Computed values

r2SCAN+rVV10 predicts that a random alloy of InPAs (As fraction 0.889) (F-43m) has a mixing enthalpy ΔH_mix of 1.5 meV per atom, a symmetric Margules parameter W of 0.030 eV per shared site, a density ρ of 5.52 g/cm³ and a unit-cell volume increase over the Vegard value of 0.0 %.